We ran HSE06 on Ga3Al2P4Sb (#160) and found that its cell volume (hexagonal axes) is 659.9 Å³, its number of formula units Z is 3 and its volume per atom is 22.00 Å³.
When MoInO4 (#164) is calculated with PET-OMat-S (machine-learned potential), the cell volume (Z = 2) is 227.5 Å³.
We ran GFN1-xTB (tight binding) on Ge2Si (#44) and found that its cell volume is 282.4 Å³, its number of atoms in the cell is 12 and its volume per atom is 23.53 Å³.
When TiW (Cmmm) is calculated with r²SCAN, the cell volume (4 atoms) is 64.02 Å³ and the volume per atom is 16.01 Å³.
We ran PBEsol on Hf2PdPtGe2 (#26) and found that its cell volume is 197.7 Å³ and its number of formula units Z is 2.
When Nb2CuAl (#139) is calculated with PBEsol, the cell volume (Z = 2) is 123.3 Å³.
We ran PET-MAD-S 1.6+D3(BJ) (machine-learned potential) on C4H8N2O2Se (#2) and found that its cell volume is 329.0 Å³ and its number of atoms in the cell is 34.
We ran r2SCAN+U+rVV10 on Na6MnI2Br6 (#225) and found that its cell volume is 1758 Å³ and its number of atoms in the cell is 60.
When TlSrAl3O6 (#215) is calculated with r²SCAN, the cell volume is 843.5 Å³, the number of formula units Z is 4 and the volume per atom is 19.17 Å³.
We ran r²SCAN on LuIn2Ga2N5 (#44) and found that its cell volume (20 atoms) is 279.9 Å³.
We ran PET-OMat-S+D3(BJ) (machine-learned potential) on HgMg3S3Se (#156) and found that its cell volume is 192.2 Å³ and its number of formula units Z is 1.
We ran PBEsol on Ga3P2Sb (#119) and found that its cell volume (12 atoms) is 272.2 Å³.